DFT results

Within DFT-r2SCAN, orthorhombic F₃NO₂Ti₃ (space group No. 65) is found to have a lowest of the three principal plasma energies of 2.65 eV, a principal plasma energy ratio ħω_p,mid/ħω_p,max of 0.51, a solar absorption efficiency of a flat surface of 56 %, a LSPR quality factor −ε′/ε″ (λ = 555 nm) of 0.00 and a R(555 nm) of 25 %. the Hf-terminated strontium hafnate (101)–tungsten(110) interface was studied in r2SCAN+rVV10 (remark: this method failed a lab check: a work of adhesion's change between two substrates), where its separation work equals 1.93 J/m^2, its Wad (capped at 2γ_metal) equals 1.93 J/m^2 and its Young contact angle θY equals 120 °. Within DFT-r2SCAN, tetragonal Fe₁₉GaN₅ (space group No. 83) is found to have an avg. Bader charge (Fe) of 0.41 e, an avg. Bader charge (Ga) of -0.06 e and an avg. Bader charge (N) of -1.55 e. The (100) surface of MnNbO4 (space group C2/m) (ending in O over Nb) was studied in r2SCAN+U, where its O surface-atom displacement along the outward normal, referenced to the slab center equals 1.01 Å. Within r2SCAN with HSE06 band edges, the Cl_Se defect in pyrite-type MgSe₂ (remark: further charges may be stable) is found to have a transition level ε(-1/0) measured from the VBM of 1.38 eV and a transition level ε(-1/0) measured down from the CBM of 1.26 eV. monoclinic NaNbS₆ (space group No. 9) was studied in DFT-r2SCAN, where its main Raman peak position equals 309 cm^-1, its % of total integrated Raman intensity in the dominant peak equals 10, its scattering efficiency of the strongest Raman-active phonon equals 720 ×10⁻⁹ per cm per sr, its total Raman scattering efficiency S equals 7200 ×10⁻⁹ per cm per sr and its average electronic dielectric constant equals 5.87. Within DFT-r2SCAN, tetragonal O₃SZn₄ (space group No. 121) is found to have a net magnetic moment μ of 0.00 μB per atom. Pnma BaCu2Se2(100) on P-4m2 Si3Ge(210) [diamond structure (310)] was studied in r2SCAN+rVV10 with HSE06 band edges, where its VBM of the film relative to the substrate equals -0.301 eV and its CBM of the film relative to the substrate equals 0.564 eV. monoclinic Na₃Np₂PaS₆ (space group No. 12) was studied in DFT-HSE06, where its calculated energy band gap equals 0.00 eV. triclinic C₁₀H₁₈N₂O₇Zn (space group No. 2) was studied in r2SCAN+rVV10, where its Pugh's ratio B/G equals 2.84, its P-wave velocity VP equals 4.64 km s⁻¹, its transverse speed of sound equals 2.27 km s⁻¹, its mean sound speed equals 2.55 km s⁻¹, its ΘD equals 370 K and its minimum phonon thermal conductivity equals 1.2 W/(m K). Pd2CuAu3 (space group Cmmm) was studied in DFT-r2SCAN, where its electron occupation of the 4d subshell per palladium atom equals 9.4, its palladium 4d band centre (filled states only, Fermi level at zero) equals -2.19 eV, its electron occupation of the 3d subshell per copper atom equals 9.8, its copper 3d band centre (filled states only, Fermi level at zero) equals -2.22 eV, its electron occupation of the 5d subshell per gold atom equals 9.7 and its gold 5d band centre (filled states only, Fermi level at zero) equals -4.28 eV. Within DFT-r2SCAN, monoclinic BaCrFSe₂ (space group No. 11) is found to have a gravimetric heat capacity at constant volume (298 K) of 0.317 J/(g K). Within DFT-r2SCAN, Mg2CuGe (space group P21/m) is found to have a reflectance dip wavelength of 690 nm and a dip reflectance of 53 %. Ni(001) on ZnF2(100) (rutile structure) was studied in r2SCAN+rVV10 with HSE06 band edges, where its φBn equals 1.76 eV. triclinic C₄H₃₂Ca₃O₂₆P₂ (space group No. 2) was studied in r2SCAN+rVV10, where its energy separation between the two highest valence bands equals 0.01 eV. Zn5SeS4 (space group I-4) was studied in DFT-r2SCAN, where its ΔEf equals -0.95 eV atom⁻¹. monoclinic C₄CoLa₃ (space group No. 12) was studied in DFT-r2SCAN, where its smallest carbon–carbon separation d_min equals 1.33 Å, its nearest-neighbour bond length d(Co–C) equals 1.80 Å and its nearest-neighbour bond length d(La–C) equals 2.61 Å. Within r2SCAN+rVV10, K3BrCl2 (space group P-3m1) is found to have an avg. Bader charge (K) of 0.84 e, an avg. Bader charge (Br) of -0.83 e and an avg. Bader charge (Cl) of -0.85 e. Ag2GaBS4 (space group I-4) was studied in DFT-r2SCAN, where its electron effective mass for density of states calculations equals 0.22 mₑ, its conduction-band effective DOS at 300 K equals 2.6e+18 cm⁻³, its energy offset of the second conduction band from the first equals 0.58 eV, its mh* equals 1.0 mₑ, its density-of-states mass md* for holes equals 2.5 mₑ and its effective density of states for holes at T = 300 K equals 1e+20 cm⁻³. monoclinic AlLi₄O₆Ru (space group No. 5) was studied in DFT-HSE06, where its calculated energy band gap equals 2.83 eV. Within DFT-r2SCAN, orthorhombic BH₄NaO₄ (space group No. 19) is found to have an ion-clamped dielectric constant of 2.28, an ionic permittivity of 3.31, a refractive index (RI) of 1.51, a birefringence of 0.028, a R (below Eg) of 0.041 and an electronic polarizability of 5.82 Å³ per formula unit. As measured, BH4NaO4 (P-1) has a refractive index of 1.473 (at 589 nm, middle principal value). Within r2SCAN+rVV10, orthorhombic Bi₃La (space group No. 63) is found to have a bulk resistivity times mean free path along the axis where the product is largest of 19.3 ×10⁻¹⁶ Ω m². tetragonal MnSe (space group No. 129) was studied in DFT-HSE06, where its calculated energy band gap equals 2.84 eV. Measurements on MnSe (NaCl type, Fm-3m) find a band gap of 2.5 eV. tetragonal tantalum phosphide (001) on a body-centered cubic tungsten(110) substrate was studied in r2SCAN+rVV10, where its closest atomic contact across the interface equals 2.57 Å.